Computed values

- tetragonal Zn7PtLa2 (P-4m2, No. 115): r²SCAN R(450 nm) 58 %, R(550 nm) 59 %, R(633 nm) 65 %, R(650 nm) 67 %
- Hf2VPt (P4/mmm): r²SCAN R(450 nm) 45 %, R(550 nm) 53 %, R(633 nm) 53 %, R(650 nm) 54 %
- Zr5Fe4Ag (P4/mmm): r²SCAN R(450 nm) 52 %, R(550 nm) 52 %, R(633 nm) 53 %, R(650 nm) 53 %
- orthorhombic Al2Ca6Sb (Immm, No. 71): r²SCAN R(450 nm) 50 %, R(550 nm) 47 %, R(633 nm) 46 %, R(650 nm) 47 %
- rhombohedral Al2Ag7Ca3 (R-3m, No. 166): r²SCAN R(450 nm) 72 %, R(550 nm) 77 %, R(633 nm) 77 %, R(650 nm) 76 %
- orthorhombic Ir5NiZr6 (Immm, No. 71): r²SCAN R(450 nm) 42 %, R(550 nm) 44 %, R(633 nm) 50 %, R(650 nm) 52 %
- tetragonal AuPd5Mg4 (P4/mmm, No. 123): r²SCAN R(450 nm) 54 %, R(550 nm) 61 %, R(633 nm) 66 %, R(650 nm) 66 %
- BaCa2Pd (Cmcm): r²SCAN R(450 nm) 47 %, R(550 nm) 57 %, R(633 nm) 60 %, R(650 nm) 60 %
- Pt2NbAl (P4/mmm): r²SCAN R(450 nm) 46 %, R(550 nm) 48 %, R(633 nm) 53 %, R(650 nm) 54 %
- orthorhombic AlPd2Sr2 (Fdd2, No. 43): r²SCAN R(450 nm) 44 %, R(550 nm) 59 %, R(633 nm) 62 %, R(650 nm) 62 %
- orthorhombic Al8Rh2Co (Immm, No. 71): r²SCAN R(450 nm) 50 %, R(550 nm) 46 %, R(633 nm) 47 %, R(650 nm) 47 %
- orthorhombic Pt4Zr (Imma, No. 74): r²SCAN R(450 nm) 57 %, R(550 nm) 59 %, R(633 nm) 59 %, R(650 nm) 59 %
- CaMgSn6 (P4/mmm): r²SCAN R(450 nm) 79 %, R(550 nm) 84 %, R(633 nm) 86 %, R(650 nm) 86 %
- Pd3Al (I4/mcm): r²SCAN R(450 nm) 60 %, R(550 nm) 62 %, R(633 nm) 59 %, R(650 nm) 59 %
- orthorhombic SnPdNb2 (Immm, No. 71): r²SCAN R(450 nm) 58 %, R(550 nm) 53 %, R(633 nm) 56 %, R(650 nm) 56 %
- monoclinic Sn3IrLa2 (Cm, No. 8): r²SCAN R(450 nm) 49 %, R(550 nm) 51 %, R(633 nm) 53 %, R(650 nm) 53 %
- Ba2NiSbN (P4/mmm): r2SCAN+rVV10 R(450 nm) 35 %, R(550 nm) 38 %, R(633 nm) 43 %, R(650 nm) 44 %
- LaIr2SnP (P4/nmm): r²SCAN R(450 nm) 43 %, R(550 nm) 50 %, R(633 nm) 46 %, R(650 nm) 46 %
- monoclinic Zr4CON2 (P2/m, No. 10): r²SCAN R(450 nm) 47 %, R(550 nm) 74 %, R(633 nm) 78 %, R(650 nm) 79 %
- tetragonal CuPdNbTi (P4mm, No. 99): r²SCAN R(450 nm) 56 %, R(550 nm) 58 %, R(633 nm) 60 %, R(650 nm) 61 %
- tetragonal In3Pt12Nb (P4/mmm, No. 123): r²SCAN R(450 nm) 59 %, R(550 nm) 65 %, R(633 nm) 64 %, R(650 nm) 64 %
- Sc3TiNi8 (R3m): r²SCAN R(450 nm) 55 %, R(550 nm) 64 %, R(633 nm) 72 %, R(650 nm) 74 %
- tetragonal SnZn2Au2 (P4/mbm, No. 127): r²SCAN R(450 nm) 80 %, R(550 nm) 80 %, R(633 nm) 84 %, R(650 nm) 83 %
- BaSrAl2 (Amm2): r²SCAN R(450 nm) 41 %, R(550 nm) 42 %, R(633 nm) 43 %, R(650 nm) 44 %
- tetragonal MnTbSi (P4/nmm, No. 129): r²SCAN R(450 nm) 46 %, R(550 nm) 49 %, R(633 nm) 50 %, R(650 nm) 50 %
- LaNi4CuGa2 (R-3m): r²SCAN R(450 nm) 52 %, R(550 nm) 62 %, R(633 nm) 63 %, R(650 nm) 63 %
- Pd6CuAg2 (Fmmm): r²SCAN R(450 nm) 57 %, R(550 nm) 63 %, R(633 nm) 67 %, R(650 nm) 67 %
- Bi2AuSe2 (P21/m): r2SCAN+rVV10 R(450 nm) 54 %, R(550 nm) 51 %, R(633 nm) 52 %, R(650 nm) 52 %
- SmTe2 (P4/nmm): r2SCAN+rVV10 R(450 nm) 37 %, R(550 nm) 26 %, R(633 nm) 28 %, R(650 nm) 29 %
- Pt2Cu5B (Pbam): r²SCAN R(450 nm) 55 %, R(550 nm) 61 %, R(633 nm) 63 %, R(650 nm) 63 %
- orthorhombic Sn2Pd5La (Immm, No. 71): r²SCAN R(450 nm) 49 %, R(550 nm) 57 %, R(633 nm) 59 %, R(650 nm) 59 %
- orthorhombic Nb5Sb (Cmmm, No. 65): r²SCAN R(450 nm) 51 %, R(550 nm) 54 %, R(633 nm) 62 %, R(650 nm) 62 %